{"formula": "Zr2TiC3", "sg": "I4/mmm", "xc": "HISS", "near-Fermi-level density of states (DOS, window half-width ≈ 0.2 eV) [states/eV per atom]": 0.069}
{"formula": "Er2Be2GeO7", "sg": "P-421m", "xc": "HSE06", "remark": "4f levels left out", "computed VBM–CBM gap [eV]": 6.31}
{"formula": "ZrSn2", "sg": "Fddd", "xc": "r2SCAN", "formation enthalpy [eV per atom]": -0.43}
{"formula": "Mg2Pd4Cu2B", "sg": "I4/mmm", "xc": "r2SCAN", "electric field gradient V_zz at Mg [×10²¹ V/m²]": -0.74, "electric field gradient asymmetry η at the magnesium nucleus": 0.00, "magnitude of the Mg quadrupole coupling constant [MHz]": 3.57, "max. NQR freq. (Mg) [MHz]": 1.07, "electric field gradient V_zz at Pd [×10²¹ V/m²]": 3.82, "electric field gradient asymmetry η at the palladium nucleus": 0.78}
{"formula": "tetragonal ZrO2", "case": "substitutional W on the Zr site (W(Zr))", "xc": "HSE06", "ZPL energy for hole capture by the +1 charge state [eV]": 3.30, "reorganisation energy λ for hole capture by a centre of charge +1 [eV]": 1.17, "⟨ħω⟩ (h⁺ capture, initial q = +1) [meV]": 77, "lower bound on the Huang–Rhys factor S for hole capture in charge state +1": 15.2, "classical barrier ΔE_b for non-radiative hole capture in the +1 charge state [eV]": 0.97, "PL peak position for radiative hole capture by the +1 charge state [eV]": 2.13}
{"formula": "V2FeRu", "sg": "Pmmm, No. 47", "case": "superlattice period 3 + 3", "xc": "PBEsol", "mean bond length at the Fe site for 8-fold coordination [Å]": 2.483}
{"formula": "Cu2MgTiS4", "sg": "I-42m", "case": "Ni on Mg's site, in the growth that favours it most", "xc": "r2SCAN with HSE06 band edges", "defect formation energy of the 0 charge state for E_F at the valence band edge [eV]": 0.44, "defect formation energy of the -1 charge state for E_F at the valence band edge [eV]": 1.70, "defect formation energy of the -2 charge state for E_F at the valence band edge [eV]": 3.86}
{"formula": "CO2-III", "sg": "Cmce", "case": "at 8 GPa", "xc": "OFR2", "computed VBM–CBM gap [eV]": 6.41}